Computed values

Crystal; Symmetry; Functional; Isochoric heat capacity (50 K) [J/(mol K)]; Isochoric heat capacity (100 K) [J/(mol K)]; Isochoric heat capacity (200 K) [J/(mol K)]; Isochoric heat capacity (298 K) [J/(mol K)]; Isochoric heat capacity (600 K) [J/(mol K)]; Isochoric heat capacity (1000 K) [J/(mol K)]
grumiplucite (Bi2HgS4); C2/m; r2SCAN+rVV10; 67.9; 114.8; 153.3; 163.8; 171.5; 173.6
silver gallium oxide (AgGaO₂); I4̄2d; DFT (r2SCAN); 26.4; 45.2; 68.0; 80.4; 93.6; 97.6